DFT results

Within GGA-PBEsol, K4IBrCl2F4 (space group #38) (-1.5% (001) biaxial strain) (remark: without LO-TO splitting) is found to have a top zone-centre optical mode of 359 cm-1.

Within HSE, Ag2ZnSiS4 (space group I-4) (remark: without LO-TO splitting) is found to have a top zone-centre optical mode of 504 cm-1.

Lu2Ni2Ga (space group #71) was studied in SevenNet-l3i5 (machine-learned potential) (remark: without LO-TO splitting), where its top zone-centre optical mode equals 212 cm-1.

TaVMoRu (space group #99) (+1.5% (100) biaxial strain) was studied in PET-MAD-S 1.6 (machine-learned potential) (remark: without LO-TO splitting), where its top zone-centre optical mode equals 272 cm-1.

L12 MnNi3 (space group Pm-3m) (+1.6% biaxial strain in the (001) plane, other dimensions held) was studied in GGA-PBEsol (remark: without LO-TO splitting), where its top zone-centre optical mode equals 284 cm-1.

VZn3 (space group Pm-3m) was studied in GGA-PBEsol (remark: without LO-TO splitting), where its top zone-centre optical mode equals 280 cm-1.

Within PET-OMat-S (machine-learned potential), CeCuGe (space group #194) (-0.8% (0001) biaxial strain) (remark: without LO-TO splitting) is found to have a top zone-centre optical mode of 232 cm-1.

Within r2SCAN+D3(BJ), CH3N3O2Se (space group #2) (remark: without LO-TO splitting) is found to have a top zone-centre optical mode of 3183 cm-1.

HgGeSb2 (space group R-3m) was studied in GGA-PBEsol (remark: without LO-TO splitting), where its top zone-centre optical mode equals 139 cm-1.

Within MACE-MPA-0 (machine-learned potential), NiGeO3 (space group #148) (remark: without LO-TO splitting) is found to have a top zone-centre optical mode of 644 cm-1.

Within MACE-MPA-0+D3(BJ) (machine-learned potential), Ba2LaBiO6 (space group #225) (remark: without LO-TO splitting) is found to have a top zone-centre optical mode of 696 cm-1.

C8H16N2O8S2 (space group P-1) was studied in r2SCAN+rVV10 (remark: without LO-TO splitting), where its top zone-centre optical mode equals 3390 cm-1.

Within GGA-PBEsol, cubic CaSiO3 perovskite (space group Pm-3m) (+2% uniaxial strain along [001]) (remark: without LO-TO splitting) is found to have a top zone-centre optical mode of 753 cm-1.

Within r²SCAN, Ba5Ga6O14 (space group #36) (remark: without LO-TO splitting) is found to have a top zone-centre optical mode of 749 cm-1.

Within r²SCAN, rhombohedral lanthanum aluminum oxide (+1.6% (10-10) biaxial strain) (remark: without LO-TO splitting) is found to have a top zone-centre optical mode of 745 cm-1.

Within r2SCAN+U+rVV10, CdI2-type titanium(II) chloride (remark: without LO-TO splitting) is found to have a top zone-centre optical mode of 283 cm-1.

As4Te3 (space group #166) was studied in PET-OMAD-S (machine-learned potential) (remark: without LO-TO splitting), where its top zone-centre optical mode equals 210 cm-1.

Within r2SCAN+U, BaMoSbO6 (space group #149) (remark: without LO-TO splitting) is found to have a top zone-centre optical mode of 695 cm-1.

Within r²SCAN, PdAu2In4 (space group R-3m) (remark: without LO-TO splitting) is found to have a top zone-centre optical mode of 176 cm-1.

Y3InN (space group #221) was studied in GGA-PBEsol (remark: without LO-TO splitting), where its top zone-centre optical mode equals 418 cm-1.

Ti2NiAg (space group #99) was studied in PET-OMat-S (machine-learned potential) (remark: without LO-TO splitting), where its top zone-centre optical mode equals 289 cm-1.

Within HSE, Ta4CuAu2 (space group #65) (keeping the Ta4CuNi2 lattice) (remark: without LO-TO splitting) is found to have a top zone-centre optical mode of 372 cm-1.

SrZrTeO6 (space group P-31c) was studied in r²SCAN (remark: without LO-TO splitting), where its top zone-centre optical mode equals 689 cm-1.

Within r²SCAN, LaZnPO (space group #166) (remark: without LO-TO splitting) is found to have a top zone-centre optical mode of 417 cm-1.

YLuVAsO8 (space group #119) was studied in r²SCAN (remark: without LO-TO splitting), where its top zone-centre optical mode equals 922 cm-1.

SrCu2O4 (space group #88) was studied in SevenNet-0 (machine-learned potential) (remark: without LO-TO splitting), where its top zone-centre optical mode equals 586 cm-1.

Within HSE12, Sr2LuWO6 (space group C2/m) (remark: without LO-TO splitting) is found to have a top zone-centre optical mode of 837 cm-1.

calcium heptafluorotantalate (space group #11) was studied in r²SCAN (remark: without LO-TO splitting), where its top zone-centre optical mode equals 667 cm-1.

yttrium disulfide (space group #14) was studied in r²SCAN (remark: without LO-TO splitting), where its top zone-centre optical mode equals 401 cm-1.

Be3ZnSeTe3 (space group #6) (+2% (100) biaxial strain) was studied in r²SCAN (remark: without LO-TO splitting), where its top zone-centre optical mode equals 503 cm-1.

PdVF6 (space group #2) was studied in r2SCAN+U (remark: without LO-TO splitting), where its top zone-centre optical mode equals 600 cm-1.

Ba2LaCu5S6 (space group #12) was studied in r²SCAN (remark: without LO-TO splitting), where its top zone-centre optical mode equals 374 cm-1.